DFT results

Compound & Symmetry & Method & Result \\
\hline
Ta3W & Immm & r2SCAN & superconducting gap Δ 0.23 meV; relative spread of SC gap values 53 %; London length λ$_{L}$ 36 nm; SC coherence length (ξ) 360 nm; γ (with electron-phonon mass enhancement) 12 mJ/(K² mol of formula units); D(E$_{F}$) including both spins 0.85 per eV per atom \\
La$_{2}$Ni$_{2}$Zn & Immm, No. 71 & r2SCAN & superconducting gap Δ 0.54 meV; relative spread of SC gap values 48 %; London length λ$_{L}$ 77 nm; SC coherence length (ξ) 73 nm; γ (with electron-phonon mass enhancement) 17 mJ/(K² mol of formula units); D(E$_{F}$) including both spins 0.82 per eV per atom \\
Ti4N3 & Cmmm & r2SCAN & superconducting gap Δ 0.23 meV; relative spread of SC gap values 85 %; London length λ$_{L}$ 58 nm; SC coherence length (ξ) 230 nm; γ (with electron-phonon mass enhancement) 12 mJ/(K² mol of formula units); D(E$_{F}$) including both spins 0.52 per eV per atom \\
Pt$_{2}$SnSi$_{2}$ & P6$_{3}$/mmc, No. 194 & r2SCAN & superconducting gap Δ 0.043 meV; London length λ$_{L}$ 38 nm; SC coherence length (ξ) 3400 nm; γ (with electron-phonon mass enhancement) 4.4 mJ/(K² mol of formula units); D(E$_{F}$) including both spins 0.26 per eV per atom; Drude plasma energy 6.1 eV \\
YMgPd & P$\bar{6}$2m, No. 189 & r2SCAN & superconducting gap Δ 0.40 meV; relative spread of SC gap values 28 %; London length λ$_{L}$ 76 nm; SC coherence length (ξ) 98 nm; γ (with electron-phonon mass enhancement) 11 mJ/(K² mol of formula units); D(E$_{F}$) including both spins 0.94 per eV per atom \\
CuAu-type MgIn & - & r2SCAN & superconducting gap Δ 0.10 meV; London length λ$_{L}$ 25 nm; SC coherence length (ξ) 2100 nm; γ (with electron-phonon mass enhancement) 2.6 mJ/(K² mol of formula units); D(E$_{F}$) including both spins 0.36 per eV per atom; Drude plasma energy 9.6 eV \\
LaPt$_{2}$Zn$_{2}$ & I4/mmm, No. 139 & PBEsol with spin–orbit coupling & superconducting gap Δ 0.061 meV; London length λ$_{L}$ 51 nm; SC coherence length (ξ) 1400 nm; γ (with electron-phonon mass enhancement) 7.4 mJ/(K² mol of formula units); D(E$_{F}$) including both spins 0.42 per eV per atom; Drude plasma energy 4.7 eV \\
SrAu$_{2}$Si$_{2}$ & I4/mmm, No. 139 & r2SCAN & superconducting gap Δ 0.099 meV; London length λ$_{L}$ 42 nm; SC coherence length (ξ) 1300 nm; γ (with electron-phonon mass enhancement) 5.2 mJ/(K² mol of formula units); D(E$_{F}$) including both spins 0.30 per eV per atom; Drude plasma energy 5.7 eV \\
SrNi$_{2}$Ge$_{2}$ & I4/mmm, No. 139 & r2SCAN & superconducting gap Δ 0.55 meV; relative spread of SC gap values 44 %; London length λ$_{L}$ 52 nm; SC coherence length (ξ) 110 nm; γ (with electron-phonon mass enhancement) 13 mJ/(K² mol of formula units); D(E$_{F}$) including both spins 0.62 per eV per atom \\
Ti$_{5}$As$_{3}$ & Pnma, No. 62 & PBEsol & superconducting gap Δ 0.49 meV; relative spread of SC gap values 28 %; London length λ$_{L}$ 160 nm; SC coherence length (ξ) 39 nm; γ (with electron-phonon mass enhancement) 22 mJ/(K² mol of formula units); D(E$_{F}$) including both spins 0.72 per eV per atom \\
Nb$_{6}$RuIn & Pm$\bar{3}$, No. 200 & r2SCAN & superconducting gap Δ 0.59 meV; relative spread of SC gap values 39 %; London length λ$_{L}$ 72 nm; SC coherence length (ξ) 72 nm; γ (with electron-phonon mass enhancement) 23 mJ/(K² mol of formula units); D(E$_{F}$) including both spins 0.76 per eV per atom \\
Y2NiCu3Ga4 & P-4m2 & r2SCAN & superconducting gap Δ 0.10 meV; London length λ$_{L}$ 46 nm; SC coherence length (ξ) 840 nm; γ (with electron-phonon mass enhancement) 17 mJ/(K² mol of formula units); D(E$_{F}$) including both spins 0.49 per eV per atom; Drude plasma energy 5.2 eV \\
SrYPt2As2 & P63/mmc & r2SCAN & superconducting gap Δ 0.047 meV; London length λ$_{L}$ 60 nm; SC coherence length (ξ) 2000 nm; γ (with electron-phonon mass enhancement) 6.1 mJ/(K² mol of formula units); D(E$_{F}$) including both spins 0.30 per eV per atom; Drude plasma energy 3.9 eV \\
ZrTaC$_{2}$ & R$\bar{3}$m, No. 166 & PBEsol with spin–orbit coupling & superconducting gap Δ 0.41 meV; relative spread of SC gap values 26 %; London length λ$_{L}$ 40 nm; SC coherence length (ξ) 260 nm; γ (with electron-phonon mass enhancement) 4.1 mJ/(K² mol of formula units); D(E$_{F}$) including both spins 0.29 per eV per atom \\
Y$_{3}$Ir$_{2}$In$_{3}$ & P$\bar{6}$2m, No. 189 & PBEsol with spin–orbit coupling & superconducting gap Δ 0.19 meV; relative spread of SC gap values 61 %; London length λ$_{L}$ 73 nm; SC coherence length (ξ) 280 nm; γ (with electron-phonon mass enhancement) 19 mJ/(K² mol of formula units); D(E$_{F}$) including both spins 0.64 per eV per atom \\
InSb$_{2}$Te$_{4}$ & R$\bar{3}$m, No. 166 & PBEsol with spin–orbit coupling & superconducting gap Δ 0.87 meV; relative spread of SC gap values 19 %; London length λ$_{L}$ 70 nm; SC coherence length (ξ) 70 nm; γ (with electron-phonon mass enhancement) 18 mJ/(K² mol of formula units); D(E$_{F}$) including both spins 0.57 per eV per atom \\
Sr$_{2}$MgAu$_{4}$Al$_{3}$ & P$\bar{4}$m2, No. 115 & PBEsol with spin–orbit coupling & superconducting gap Δ 0.17 meV; relative spread of SC gap values 56 %; London length λ$_{L}$ 58 nm; SC coherence length (ξ) 390 nm; γ (with electron-phonon mass enhancement) 21 mJ/(K² mol of formula units); D(E$_{F}$) including both spins 0.54 per eV per atom \\
Sr$_{2}$Pd$_{3}$CuGe$_{4}$ & P$\bar{4}$m2, No. 115 & r2SCAN & superconducting gap Δ 0.38 meV; relative spread of SC gap values 37 %; London length λ$_{L}$ 52 nm; SC coherence length (ξ) 200 nm; γ (with electron-phonon mass enhancement) 20 mJ/(K² mol of formula units); D(E$_{F}$) including both spins 0.50 per eV per atom \\
LaRu$_{2}$PN & Cmcm, No. 63 & r2SCAN & superconducting gap Δ 1.3 meV; relative spread of SC gap values 33 %; London length λ$_{L}$ 72 nm; SC coherence length (ξ) 32 nm; γ (with electron-phonon mass enhancement) 13 mJ/(K² mol of formula units); D(E$_{F}$) including both spins 0.61 per eV per atom \\